| Formula | Space group | Functional | Computed band gap [eV] |
|---|---|---|---|
| TlBaClF4 | C2/m | HSE | 4.5 |
| Al6CaPd | P4/mmm, No. 123 | AM05 | 0.0 |
| PdPtS6Si2 | Cm, No. 8 | HSE12 | 2.7 |
| ordered SnS0.25Se0.25Te0.5 | R3m, No. 160 | revPBE0 | 1.0 |